Formula & Symmetry & Method & Result \\
\hline
Fr2 I6 Li1 Pu1 & Fm-3m & r2SCAN+U & field gradient Vzz (I) 16.4 ×10²¹ V/m²; field gradient's asymmetry (I) 0.05; quadrupole coupling size (I) 272 MHz; highest NQR line (I) 81.7 MHz \\
Au1 Ge2 & Pnnm & DFT-r2SCAN & field gradient Vzz (Ge) 8.23 ×10²¹ V/m²; field gradient's asymmetry (Ge) 0.79; quadrupole coupling size (Ge) 39.0 MHz; highest NQR line (Ge) 6.16 MHz \\
Y4Cu3Ag & Pmmm & DFT-r2SCAN & field gradient Vzz (Ag) -1.11 ×10²¹ V/m²; field gradient's asymmetry (Ag) 0.02 \\
MgPt2Si & Cmcm & DFT-r2SCAN & field gradient Vzz (Mg) 0.85 ×10²¹ V/m²; field gradient's asymmetry (Mg) 0.45; quadrupole coupling size (Mg) 4.07 MHz; highest NQR line (Mg) 1.18 MHz; field gradient Vzz (Si) -2.23 ×10²¹ V/m²; field gradient's asymmetry (Si) 0.53 \\
Cr1 Hf1 Nb1 O6 & P4_2nm & r2SCAN+U & field gradient Vzz (Cr) 0.92 ×10²¹ V/m²; field gradient's asymmetry (Cr) 0.44; quadrupole coupling size (Cr) 3.34 MHz; highest NQR line (Cr) 1.72 MHz; field gradient Vzz (Hf) 15.7 ×10²¹ V/m²; field gradient's asymmetry (Hf) 0.47 \\
Br5 Co1 Cu1 K1 & C2/c & r2SCAN+U+rVV10 & field gradient Vzz (K) 0.94 ×10²¹ V/m²; field gradient's asymmetry (K) 0.18; quadrupole coupling size (K) 1.37 MHz; highest NQR line (K) 0.690 MHz; field gradient Vzz (Cu) -11.3 ×10²¹ V/m²; field gradient's asymmetry (Cu) 0.13 \\
Ba1 F1 Mg1 Sb1 & P4/nmm & r2SCAN+rVV10 & field gradient Vzz (F) -0.61 ×10²¹ V/m²; field gradient's asymmetry (F) 0.00 \\
Ga1 In1 Mg2 Zn1 & P2_1/m & DFT-r2SCAN & field gradient Vzz (Zn) 2.07 ×10²¹ V/m²; field gradient's asymmetry (Zn) 0.44; quadrupole coupling size (Zn) 6.11 MHz; highest NQR line (Zn) 1.77 MHz; field gradient Vzz (In) 11.4 ×10²¹ V/m²; field gradient's asymmetry (In) 0.53 \\
Cs2Cu3ZnF12 & R-3m & DFT-r2SCAN & field gradient Vzz (Cs) -0.89 ×10²¹ V/m²; field gradient's asymmetry (Cs) 0.01; quadrupole coupling size (Cs) 0.074 MHz; highest NQR line (Cs) 0.016 MHz; field gradient Vzz (Cu) -9.37 ×10²¹ V/m²; field gradient's asymmetry (Cu) 0.09 \\
Bi1 Ca1 O6 Sr1 Y1 & P-4n2 & DFT-r2SCAN & field gradient Vzz (Sr) 9.07 ×10²¹ V/m²; field gradient's asymmetry (Sr) 0.87; quadrupole coupling size (Sr) 66.9 MHz; highest NQR line (Sr) 10.4 MHz; field gradient Vzz (Ca) 5.90 ×10²¹ V/m²; field gradient's asymmetry (Ca) 0.62 \\
Cu2 La1 Ni1 & Cmcm & DFT-r2SCAN & field gradient Vzz (La) 6.96 ×10²¹ V/m²; field gradient's asymmetry (La) 0.03; quadrupole coupling size (La) 34.7 MHz; highest NQR line (La) 7.43 MHz; field gradient Vzz (Ni) 8.22 ×10²¹ V/m²; field gradient's asymmetry (Ni) 0.07 \\
Co1 Cs2 F6 K1 & Immm & r2SCAN+U & field gradient Vzz (Cs) -0.91 ×10²¹ V/m²; field gradient's asymmetry (Cs) 0.76; quadrupole coupling size (Cs) 0.076 MHz; highest NQR line (Cs) 0.015 MHz; field gradient Vzz (K) -0.28 ×10²¹ V/m²; field gradient's asymmetry (K) 0.58 \\